Calculated properties

Task: estimate the r2SCAN+rVV10 result for an AgGaS₂(101) (I4̄2d)/CuAlSe₂(101) (I4̄2d) junction (remark: not checked against measurements).
Answer: valence band offset (AgGaS₂ relative to CuAlSe₂) -0.76 eV and conduction band offset (AgGaS₂ relative to CuAlSe₂) -0.70 eV

Task: estimate the r2SCAN+rVV10 with HSE06 band edges result for a KO(110) (Cmce)/PrScO₃(001) (Pnma) junction (remark: 4f levels left out).
Answer: valence band offset (KO relative to PrScO₃) 0.453 eV and conduction band offset (KO relative to PrScO₃) -1.37 eV

Task: estimate the r2SCAN+rVV10 with HSE06 band edges result for a MgNb₂O₆(100) (Pbcn)/CaNb₂O₆(100) (Pbcn) junction.
Answer: valence band offset (MgNb₂O₆ relative to CaNb₂O₆) 0.000414 eV and conduction band offset (MgNb₂O₆ relative to CaNb₂O₆) -0.102 eV

Q: What does r2SCAN+rVV10 with HSE06 band edges give for a SrO(100) (Fm3̄m)/AlSb(110) (F4̄3m) junction?
A: The valence band offset (SrO relative to AlSb) is -2.94 eV and the conduction band offset (SrO relative to AlSb) is 0.28 eV.

Task: estimate the HSE06 result for an AgGaTe₂(101) (I4̄2d)/ZnSnSb₂(101) (I4̄2d) junction, lattice match 2 (remark: this method missed its lab check).
Answer: valence band offset (AgGaTe₂ relative to ZnSnSb₂) -0.50 eV and conduction band offset (AgGaTe₂ relative to ZnSnSb₂) 0.20 eV

Task: estimate the r2SCAN+rVV10 with HSE06 band edges result for a BaTiO₃(100) (P4mm)/La₂O₃(0001) (P3̄m1) junction.
Answer: valence band offset (BaTiO₃ relative to La₂O₃) -0.238 eV and conduction band offset (BaTiO₃ relative to La₂O₃) -2.23 eV

Q: What does r2SCAN+rVV10 with HSE06 band edges give for a WSe₂(0001) (P6₃/mmc)/CaMg₂Sb₂(101̄1) (P3̄m1) junction?
A: The valence band offset (WSe₂ relative to CaMg₂Sb₂) is -1.15 eV and the conduction band offset (WSe₂ relative to CaMg₂Sb₂) is -0.91 eV.

Q: What does r2SCAN+rVV10 with HSE06 band edges give for a NdCuS₂(001) (P2₁/c)/LuVO₄(100) (I4₁/amd) junction (remark: 4f levels left out)?
A: The valence band offset (NdCuS₂ relative to LuVO₄) is 3.30 eV and the conduction band offset (NdCuS₂ relative to LuVO₄) is 0.95 eV.